- Ta2PdS6 (C2/m), sheet, 2 layers: PBE+D3(BJ) energy of cleavage 0.5 J m-2
- AlB2-type BeB2: GGA-PBEsol logarithmically averaged phonon energy ħω_log 38.3 meV, λL (clean limit) 29 nm, ξ0 (clean limit) 31 nm, superconducting gap variation over the Fermi surface 15 %, λ × mean-squared phonon energy 2994 meV²
- BiSbTe2Se (R3m): r2SCAN+D4 net magnetic moment μ 0.0 μ_B/atom
- Cr2CF2 (R3m, rhombohedral): r2SCAN+rVV10 highest magnetic moment on any atom 2.33 μB, saturation magnetic polarisation Js 0.00 T
- Cs7BiTe (Amm2, orthorhombic): rev-vdW-DF2 exfoliation energy 12.2 meV/Å^2
- EuBeF4 (I41/amd, tetragonal): r²SCAN volumetric mass density 4.75 g/cm^3, energy above the lowest-energy combination of other phases 22 meV atom⁻¹, E_coh 5.40 eV/atom
- InAl2Sb3 (P3m1, trigonal): PBEsol+D3(BJ) orientationally averaged effective hole mass (harmonic average) 0.114 m₀
- Na2BiRuO6 (R-3, rhombohedral): r²SCAN volumetric mass density 5.67 g/cm^3, energy above the lowest-energy combination of other phases 37 meV atom⁻¹, E_coh 4.10 eV/atom
- La2Ni2I (P-1, triclinic): r²SCAN volumetric mass density 6.56 g/cm^3, E_coh 4.47 eV/atom, total DOS at the Fermi energy 0.613 per eV per atom
- MoTeSe (P-6m2, hexagonal): vdW-DF-cx net magnetic moment μ 0.0 μ_B/atom
- Ta5Zn18 (P4/mmm, tetragonal), spin polarization neglected: r²SCAN enthalpy of formation 0.0 eV/atom
- 1T-WTe2: r2SCAN+rVV10 net magnetic moment μ 0.0 μ_B/atom
- tetragonal Ag2HgI4: r2SCAN+rVV10 volumetric mass density 6.03 g/cm^3, energy above the lowest-energy combination of other phases 5 meV atom⁻¹, E_coh 2.13 eV/atom; vs experiment: density = 6.02 g/cm³
- Sr2CoMnO6 (I4/mmm, tetragonal): r²SCAN volumetric mass density 5.67 g/cm^3, energy above the lowest-energy combination of other phases 76 meV atom⁻¹, E_coh 5.11 eV/atom, total DOS at the Fermi energy 0.24 per eV per atom
- BaGe3Se6 (P1, triclinic): r2SCAN+rVV10 volumetric mass density 4.93 g/cm^3, energy above the lowest-energy combination of other phases 35 meV atom⁻¹, E_coh 3.78 eV/atom
- Nb4AsP3 (Fdd2): PET-OMAD-S (machine-learned potential) Hill-averaged shear modulus GH 89.16 GPa, VRH Young's modulus 228.1 GPa, maximum phonon frequency at Γ (simulation cell) 382.4 cm⁻¹, relative energy vs. Pmm2 ordering 4.815 meV atom⁻¹
- YSeH (P-6m2): LAK (remark: doubtful: it includes the strain energy of another functional's geometry) enthalpy of formation -1.5 eV/atom
- ordered K0.5Li0.5HgAs (P-3m1, trigonal): HSE calculated band-gap energy 0.0 eV
- InAl2As3 (I-4m2, tetragonal): GGA-PBE effective mass of electrons 0.06 m₀
- CsScCl3 (P63/mmc, hexagonal): r²SCAN volumetric mass density 3.25 g/cm^3, E_coh 4.02 eV/atom
- CsCl-type LiPd (Pm-3m): PBEsol with the coupling to phonons linear specific heat coefficient 2.37 mJ/(mol K²)
- Sc2InAlO6 (P-6m2): SCAN effective mass of electrons 0.59 m₀
- TiS2Cl2 (C2/m, monoclinic): HSE06+D3 calculated band-gap energy 1.9 eV
- AgCuAl2 (Fm-3m, cubic): r²SCAN (remark: without LO-TO splitting) highest optical phonon frequency at Γ 240 cm⁻¹
- VWO4 (P-1): r2SCAN+U calculated band-gap energy 1.0 eV
- B2S2O9 (C2, monoclinic): GGA-PBE volumetric mass density 2.36 g/cm^3, E_coh 5.18 eV/atom
- alpha-MgCl2 (R-3m, rhombohedral), sheet, 3-layer: PBE+D3 energy of cleavage 0.2 J m-2
- PbSi3Ge4 (Pm, monoclinic): r²SCAN (remark: doubtful: it includes the strain energy of another functional's geometry) enthalpy of formation 0.2 eV/atom
- AlB2As3 (I-4m2, tetragonal): GGA-PBEsol elastic-constant Debye temperature TD 525.1 K
- Ti2NbVN4 (Cmmm): GGA-PBEsol (remark: without LO-TO splitting) highest optical phonon frequency at Γ 605 cm⁻¹
- DyAu2Si (Pnma): r²SCAN first-step gravimetric O2 capacity 2.3 %
- Hf2Ge (I4/mcm, tetragonal): BLYP average volume per atom 20 Å3/atom